Simulation summary

monoclinic Ni3CrAs4 (P2/m) by r²SCAN → PDOS(E_F) of chromium 3d orbitals per eV per atom of Cr 0.62, PDOS(E_F) of nickel 3d orbitals per eV per atom of Ni 0.44, PDOS(E_F) of arsenic 4s orbitals per eV per atom of As 0.047, PDOS(E_F) of arsenic 4p orbitals per eV per atom of As 0.31
orthorhombic GaPt (Pnma) by r²SCAN → PDOS(E_F) of platinum 5d orbitals per eV per atom of Pt 0.14, PDOS(E_F) of gallium 4s orbitals per eV per atom of Ga 0.068, PDOS(E_F) of gallium 4p orbitals per eV per atom of Ga 0.25
orthorhombic ordered Mg0.625Zn0.375 (Cmmm) by r²SCAN → PDOS(E_F) of zinc 3d orbitals per eV per atom of Zn 0.004
LaPd2Si2 (P4/nmm) by r²SCAN → PDOS(E_F) of lanthanum 5d orbitals per eV per atom of La 0.76, PDOS(E_F) of lanthanum 4f orbitals per eV per atom of La 0.083, PDOS(E_F) of palladium 4d orbitals per eV per atom of Pd 0.27, PDOS(E_F) of silicon 3p orbitals per eV per atom of Si 0.45